Simulation summary

| formula | space group | method | AFM transition temperature T_N with 4f local moments omitted [K] | mean-field transition temperature T_MF without 4f moments [K] | Weiss constant θ without 4f-electron moments [K] | energy width of the spin-wave spectrum [meV] | highest magnon speed [km/s] |
|---|---|---|---|---|---|---|---|
| tetragonal praseodymium chromium oxide (PrCrO4) | No. 141 | r²SCAN+U | 24 | 35 | -45 | 18 | 7.9 |